Calculated properties

## Zn4As2S [P4/mmm, no. 123]
PET-OMat-S (machine-learned potential) results
conventional cell volume (Z = 1): 139.1 Å³
volume per atom: 19.88 Å³

## CsGdCdSe3 [Cmcm, no. 63]
DFT (PBEsol) results
unit cell volume (24 atoms): 743.0 Å³

## rhombohedral Sb [R-3m, no. 166]
r2SCAN meta-GGA results
unit cell volume (hexagonal axes, 6 atoms): 189.6 Å³

## NaAu2Sn2 [I4/mmm, no. 139]
r2SCAN meta-GGA results
unit cell volume: 251.3 Å³
number of atoms in the cell: 10

## antifluorite Li2Te [Fm-3m]
r2SCAN meta-GGA results
conventional cell volume: 279.2 Å³
number of formula units Z: 4

## Hf2ZrNi4Ge2Si2 [Imm2]
r2SCAN+rVV10 results
unit cell volume (22 atoms): 312.7 Å³

## Ag3BiS4 [I-42m, no. 121]
PET-OMAD-S (machine-learned potential) results
unit cell volume: 384.6 Å³
number of formula units Z: 2
volume per atom: 24.04 Å³

## Pt2InTe3 [P-3m1]
r2SCAN+rVV10 results
cell volume V: 297.6 Å³
number of atoms in the cell: 12
volume per atom: 24.80 Å³

## ZrWSe4 [Pmmn, no. 59]
r2SCAN+rVV10 results
cell volume V: 274.1 Å³
number of atoms in the cell: 12

## NiAuSe4 [P2/m, no. 10]
r2SCAN meta-GGA results
unit cell volume (6 atoms): 129.4 Å³

## Ga3Al2N4P [R3m, no. 160]
r2SCAN meta-GGA results
unit cell volume (hexagonal axes, 30 atoms): 375.2 Å³

## WReO6 [Pmma, no. 51]
MACE-MPA-0 (machine-learned potential) results
cell volume (Z = 2): 224.0 Å³

## La3PAs2 [Immm, no. 71]
MS1 results
conventional cell volume: 348.5 Å³
number of formula units Z: 2
volume per atom: 29.04 Å³

## La2Ni2In [Pbam, no. 55]
DFT (PBE) results
volume of the conventional unit cell (Z = 4): 460.2 Å³
volume per atom: 23.01 Å³

## NaLiPtH4 [I-4m2, no. 119]
DFT (PBE) results
volume of the conventional unit cell (Z = 2): 162.5 Å³

## Sr3Sc2O5S [P4/mmm, no. 123]
DFT (PBEsol) results
unit-cell volume: 175.0 Å³
number of formula units Z: 1

## NiHfS2 [R3m, no. 160]
r2SCAN+rVV10 results
unit cell volume (hexagonal axes, 12 atoms): 205.6 Å³

## Na2AgTl3S6 [C2/m, no. 12]
DFT (PBEsol) results
cell volume: 507.9 Å³
number of atoms in the cell: 24

## Tl2HfSe3 [P21/m, no. 11]
HSE06 hybrid DFT results
cell volume: 352.9 Å³
number of atoms in the cell: 12

## Cs2Co2O5 [P21, no. 4]
r2SCAN+U results
cell volume: 381.4 Å³
number of atoms in the cell: 18

## β-Si3N4
GFN1-xTB (tight binding) results
unit cell volume: 158.6 Å³
number of atoms in the cell: 14

## LaAl2Si2 [P-3m1, no. 164]
HISS results
unit-cell volume (5 atoms): 107.8 Å³
volume per atom: 21.55 Å³

## NaLiRaSnSe4 [I-4, no. 82]
MS-PBEl results
unit cell volume: 483.2 Å³
number of formula units Z: 2

## BaSrIn2Al2Te8 [P422]
HSE06 hybrid DFT results
cell volume V (14 atoms): 513.3 Å³